Computed values

[DFT (r2SCAN)] SrCu2(BO3)2 (#121): E above hull = 35 meV atom⁻¹, atomization energy per atom = 5.65 eV atom⁻¹, volumetric mass density = 4.08 g/cm^3 [observed: density = 4.1 g/cm³ (tetragonal)]
[DFT (r2SCAN)] Sc11Ir4Al9 (Cmmm): ρλ along the worst axis = 47.6 ×10⁻¹⁶ Ω m²
[DFT (r2SCAN)] ZrTiGe2N5 (#11): enthalpy of formation = -0.91 eV atom⁻¹
[DFT-PBEsol] Al2PSb (#160), -1.5% biaxial strain in the (10-10) plane (remark: without LO-TO splitting): ω_max(Γ) = 427 1/cm
[r2SCAN shifted to the HSE06 gap] Cs3Na(O2)4 (#121): calculated offset of the absorption onset above the band gap = 0.04 eV, direct absorption onset at α = 10 μm⁻¹ = 7.13 eV, α_dir(589 nm) = 0.00 per μm, ideal solar conversion efficiency of a 0.5 micron thick PV cell without phonon-assisted absorption = 7.9 %
[DFT (LDA)] Mg4SSe3 (P3m1) (remark: doubtful: it includes the strain energy of another functional's geometry): enthalpy of formation = -1.30 eV atom⁻¹
[r2SCAN+rVV10 shifted to the HSE06 gap] PdSeO3 (#11): principal refractive index at 589 nm (axis inclined 15° to c) = 2.09, index of refraction at 22° to the a-axis for a wavelength of 589 nm = 2.19, refractive index along the b axis at 589 nm = 2.35
[r2SCAN+rVV10 shifted to the HSE06 gap] C2H8AuBrN4S2 (#15): direct absorption onset at α = 1 μm⁻¹ = 3.83 eV, calculated offset of the absorption onset above the band gap = 0.00 eV, direct absorption onset at α = 10 μm⁻¹ = 3.87 eV, α_dir(589 nm) = 0.00 per μm, ideal solar conversion efficiency of a 0.5 micron thick PV cell without phonon-assisted absorption = 0.2 %
[DFT (r2SCAN)] Ba6Sc2Al4O15 (#13), at 300 K: κL along a = 1.8 W/m·K, b-direction phonon thermal conductivity kph = 1.8 W/m·K, c-axis lattice thermal conductivity = 2.1 W/m·K
[r2SCANh] delafossite CoPdO2 (R-3m): enthalpy of formation = -1.12 eV atom⁻¹
[r2SCAN+rVV10 with HSE06 band edges] Ba2GeS4 (#62), point defect Al_Ge, in the growth that favours it most (remark: The perfect crystal gains by a distortion that a defect or a carrier set off in another calculation, so it is probably unstable at 0 K, and these numbers are for the undistorted form): midgap formation energy = -0.14 eV
[DFT (LDA)] Al6P4AsSb (#156): calculated band gap Eg = 0.20 eV